DFT results

[linear response in r²SCAN] Sc3As2S [Immm]: electron-phonon coupling λ = 0.22
[linear response in r²SCAN] LiBe3Al4B4 [P-43m], spin-orbit: if heavy: electron-phonon coupling λ = 0.23